Simulation summary

With HSE, we obtain for ilmenite KO3Sb a total magnetic moment of 0.00 μB/formula unit.
Calculations on Na3SnBi2 (space group Fmmm) with r2SCAN+rVV10 yield a net magnetisation per formula unit of 0.00 μ_B.
Calculations on Na2PtPb intermetallic (space group P63/mmc) with GGA-PBEsol yield a total spin moment of 0.00 μB per formula unit.
With r²SCAN, we obtain for LuMn2Ru2ScSi4 (space group C222) (remark: another spin order may be lower) a net moment of 5.64 μB/formula unit.